Within HSE, DyNaSeS [R3m] (remark: 4f levels left out) is found to have a computed band gap of 2.82 eV.